First-principles data

r2SCAN run on YFe5 (No. 107) finished: unit-cell volume = 883.8 Å³, number of atoms in the cell = 60, volume per atom = 14.73 Å³
HSE06 run on Ag4TeSeS6 (No. 1) finished: unit-cell volume = 285.5 Å³, number of atoms in the cell = 12
r2SCAN run on Cu4SnBi (No. 216) finished: unit-cell volume = 389.0 Å³, number of atoms in the cell = 24, volume per atom = 16.21 Å³
r²SCANh run on NaV2O4 (Pnma) finished: unit-cell volume = 277.5 Å³, number of formula units Z = 4, volume per atom = 9.910 Å³
MS2 run on hcp Hf finished: unit-cell volume (2 atoms) = 43.10 Å³
r2SCAN run on Mg2VO3 (No. 164) finished: unit-cell volume (6 atoms) = 56.70 Å³
r2SCAN run on LiRuF6 (No. 163) finished: unit-cell volume (16 atoms) = 193.4 Å³
HSE06 run on Ba2GaNbO6 (No. 225) finished: unit-cell volume = 520.3 Å³, number of atoms in the cell = 40
PBEsol run on delta-Cr finished: unit-cell volume = 90.42 Å³, number of atoms in the cell = 8
r²SCAN+rVV10 run on PbFCl-type EuIF finished: unit-cell volume (6 atoms) = 154.6 Å³
r²SCAN+rVV10 run on Rb2Sm2US6 (No. 12) finished: unit-cell volume = 668.8 Å³, number of atoms in the cell = 22, volume per atom = 30.40 Å³
rev-vdW-DF2 run on KGaCl2Br2 (No. 12) finished: unit-cell volume (Z = 2) = 325.0 Å³
r2SCAN run on GdFe2Ge2 (No. 139) finished: unit-cell volume = 168.6 Å³, number of atoms in the cell = 10, volume per atom = 16.86 Å³
PET-MAD-S 1.6 (machine-learned potential) run on Sr3N2 (No. 164) (remark: doubtful: it relaxed to a cell whose proportions differ from the given one's by over 8%) finished: unit-cell volume = 133.5 Å³, number of formula units Z = 1
r2SCAN run on CoRh9Pt2 (No. 123) finished: unit-cell volume (Z = 1) = 166.0 Å³
r2SCAN run on Ca3Rh7B2 (No. 166) finished: unit-cell volume (hexagonal axes, Z = 3) = 560.2 Å³, volume per atom = 15.56 Å³
PBEsol run on Cu2HgSnTe4 (No. 42) finished: unit-cell volume = 942.8 Å³, number of formula units Z = 4
PBEsol run on BiPb2NbO6 (Pmm2) finished: unit-cell volume (Z = 1) = 167.1 Å³
PBEsol run on Mg4Co3PtSb4 (No. 215) finished: unit-cell volume = 222.0 Å³, number of formula units Z = 1
HSE06 run on CaNiAlSi2 (No. 119) finished: unit-cell volume = 164.3 Å³, number of formula units Z = 2
r²SCAN+D3(BJ)-ATM run on InB6P7 (No. 44) finished: unit-cell volume (28 atoms) = 364.9 Å³
r²SCAN+U+rVV10 run on Cs3Cr2Br9 (No. 194) finished: unit-cell volume (Z = 2) = 904.1 Å³, volume per atom = 32.29 Å³
r2SCAN run on Pd3Co2AgIn2 (No. 160) finished: unit-cell volume (hexagonal axes) = 379.6 Å³, number of atoms in the cell = 24
r2SCAN run on Ca2PdP2 (No. 12) finished: unit-cell volume (20 atoms) = 408.8 Å³
PBEsol run on Y2Zn3 (Cmcm) finished: unit-cell volume (Z = 4) = 412.0 Å³, volume per atom = 20.60 Å³
r2SCAN run on Hf8Ag2CuNi (No. 139) finished: unit-cell volume = 462.4 Å³, number of atoms in the cell = 24
r²SCAN+rVV10 run on PbClI (No. 62) finished: unit-cell volume (12 atoms) = 360.8 Å³, volume per atom = 30.07 Å³
r2SCAN run on Ti7AlO12 (No. 1) finished: unit-cell volume = 200.5 Å³, number of formula units Z = 1
r2SCAN run on V2Mn4BeAl (No. 129) finished: unit-cell volume = 207.5 Å³, number of formula units Z = 2
PBEsol run on Mg3S2Te (No. 71) finished: unit-cell volume = 242.2 Å³, number of formula units Z = 2
vdW-DF-C09 run on Cs3Cd2Cl7 (No. 139) finished: unit-cell volume = 712.9 Å³, number of formula units Z = 2
r2SCAN run on La2TeSeH2 (No. 187) finished: unit-cell volume (6 atoms) = 129.0 Å³, volume per atom = 21.50 Å³